DFT results

Within DFT (r2SCAN), Ag5(SeO4)F2 (Amm2) is found to have an E_above_hull of 125 meV per atom, an E_coh of 3.10 eV atom⁻¹, a N(EF) of 0.07 per eV per atom, an unrenormalized Sommerfeld coefficient γ0 of 2.2 mJ/(mol K²) and a ρ of 6.37 g/cm³. Within DFT (r2SCAN), CaRu6P4 (P-6m2) is found to have an E_above_hull of 22 meV per atom, an E_coh of 5.57 eV atom⁻¹, a N(EF) of 0.40 per eV per atom, an unrenormalized Sommerfeld coefficient γ0 of 10.2 mJ/(mol K²) and a ρ of 8.36 g/cm³. Within r2SCAN+rVV10, K2Sc2Bi2O (I4/mmm) is found to have an E_above_hull of 27 meV per atom, an E_coh of 4.04 eV atom⁻¹, a N(EF) of 0.03 per eV per atom, an unrenormalized Sommerfeld coefficient γ0 of 0.42 mJ/(mol K²), a ρ of 5.38 g/cm³ and a formation energy with SOC of -1.433 eV atom⁻¹. LiSmEu2O4 (Pnma) was studied in DFT (r2SCAN), where its E_above_hull equals 18 meV per atom, its N(EF) equals 0.15 per eV per atom, its unrenormalized Sommerfeld coefficient γ0 equals 2.80 mJ/(mol K²), its ρ equals 7.66 g/cm³ and its net magnetic moment excluding Sm 4f moments equals 14 μB per formula unit. MnPt9Zn2 (P4/mmm) was studied in DFT (r2SCAN), where its E_above_hull equals 0.0 meV per atom, its E_coh equals 5.19 eV atom⁻¹, its N(EF) equals 0.77 per eV per atom, its unrenormalized Sommerfeld coefficient γ0 equals 21.7 mJ/(mol K²), its ρ equals 18.13 g/cm³ and its formation energy with SOC equals -0.394 eV atom⁻¹. Within DFT (r2SCAN), Ni2PtZn4 (I4/mmm) is found to have an E_above_hull of 73 meV per atom, an E_coh of 3.27 eV atom⁻¹, a N(EF) of 0.28 per eV per atom, an unrenormalized Sommerfeld coefficient γ0 of 4.69 mJ/(mol K²), a ρ of 9.77 g/cm³ and a formation energy with SOC of -0.287 eV atom⁻¹. Sc4Mg3Al (R-3m) was studied in DFT (r2SCAN), where its E_above_hull equals 7 meV per atom, its E_coh equals 3.27 eV atom⁻¹, its N(EF) equals 0.90 per eV per atom, its unrenormalized Sommerfeld coefficient γ0 equals 16.96 mJ/(mol K²) and its ρ equals 2.63 g/cm³. Within DFT (r2SCAN), LaCo2Zn (Pmma) is found to have an E_above_hull of 0.0 meV per atom, an E_coh of 3.89 eV atom⁻¹, a N(EF) of 0.44 per eV per atom, an unrenormalized Sommerfeld coefficient γ0 of 4.20 mJ/(mol K²) and a ρ of 7.43 g/cm³. Within DFT (r2SCAN), LaPdSi2 (Cmcm) is found to have an E_above_hull of 16 meV per atom, an E_coh of 5.24 eV atom⁻¹, a N(EF) of 0.37 per eV per atom, an unrenormalized Sommerfeld coefficient γ0 of 3.52 mJ/(mol K²) and a ρ of 6.35 g/cm³. Within DFT (r2SCAN), Cu2AgAl2 (P4/mbm) is found to have an E_above_hull of 100 meV per atom, an E_coh of 3.66 eV atom⁻¹, a N(EF) of 0.22 per eV per atom, an unrenormalized Sommerfeld coefficient γ0 of 2.55 mJ/(mol K²) and a ρ of 6.77 g/cm³. LaNiCuGa (R3m) was studied in DFT (r2SCAN), where its E_above_hull equals 42 meV per atom, its E_coh equals 4.26 eV atom⁻¹, its N(EF) equals 0.66 per eV per atom, its unrenormalized Sommerfeld coefficient γ0 equals 6.28 mJ/(mol K²) and its ρ equals 7.26 g/cm³. Within DFT (r2SCAN), Sr2La14Cu5Zn3O32 (Pm) is found to have an E_above_hull of 34 meV per atom, an E_coh of 5.93 eV atom⁻¹, a N(EF) of 0.09 per eV per atom, an unrenormalized Sommerfeld coefficient γ0 of 11.8 mJ/(mol K²) and a ρ of 6.84 g/cm³. Within DFT (r2SCAN), ZrCuGeSb (P4/nmm) is found to have an E_above_hull of 41 meV per atom, an E_coh of 4.46 eV atom⁻¹, a N(EF) of 0.15 per eV per atom, an unrenormalized Sommerfeld coefficient γ0 of 1.36 mJ/(mol K²), a ρ of 7.71 g/cm³ and a formation energy with SOC of -0.456 eV atom⁻¹. Ba3Zn11 (Immm) was studied in DFT (r2SCAN), where its E_above_hull equals 88 meV per atom, its E_coh equals 1.76 eV atom⁻¹, its N(EF) equals 0.49 per eV per atom, its unrenormalized Sommerfeld coefficient γ0 equals 16.1 mJ/(mol K²) and its ρ equals 5.90 g/cm³. Within DFT (r2SCAN), TiPd4Pt (Cmmm) is found to have an E_above_hull of 2 meV per atom, an E_coh of 5.01 eV atom⁻¹, a N(EF) of 0.48 per eV per atom, an unrenormalized Sommerfeld coefficient γ0 of 6.84 mJ/(mol K²), a ρ of 12.41 g/cm³ and a formation energy with SOC of -0.540 eV atom⁻¹. Within r2SCAN+rVV10, Ba2HfTiSe6 (R-3m) is found to have an E_above_hull of 60 meV per atom, an E_coh of 5.02 eV atom⁻¹, a N(EF) of 0.04 per eV per atom, an unrenormalized Sommerfeld coefficient γ0 of 0.9 mJ/(mol K²), a ρ of 5.99 g/cm³ and a formation energy with SOC of -1.796 eV atom⁻¹.